Computed values

lanthanum iridium indium germanide La2Ir4InGe3 (P-4m2) by r2SCAN => Ge 4p orbital occupancy per atom 2.8, occupied Ge 4p band centre relative to E_F -3.94 eV
thorium copper carbide Th2CuC2 (I4/mmm) by r2SCAN => interband ε_2 at 0.5 eV 11, interband ε_2 at 0.75 eV 7.8, interband ε_2 at 1 eV 7.1, interband ε_2 at 1.25 eV 10, interband ε_2 at 1.5 eV 15, interband ε_2 at 2 eV 11
copper iron rhodium oxide CuFeRh2O5 (Cmc2_1) by r²SCAN+U => maximum local moment m_max 3.81 μB, J_s 0.00 T, min(E_non-FM) − E_FM -163 meV per magnetic atom
intermetallic Ti3Ta2Nb3 (Immm) by r2SCAN => Ta-site V_zz 9.84 ×10²¹ V/m², EFG asymmetry parameter η at the Ta site 0.32, Ta quadrupolar coupling magnitude 754 MHz, highest ν_NQR(Ta) 160 MHz
InGaO3 II by HSE06 => lowest zone-center optical phonon frequency (negative if imaginary) 86.84 cm⁻¹
intermetallic NiAu2 (Cmcm) by RPA@r²SCAN => ΔH_f 0.10 eV/atom
CuAl2PSe2 (I-4m2), lattice fixed to that of CuAl2PTe2 by HSE06 => calculated bandgap 1.65 eV
thallium europium molybdenum oxide TlEuMo2O8 (P4/nnc) by r2SCAN (remark: without LO-TO splitting) => highest optical phonon frequency at Γ 925 cm⁻¹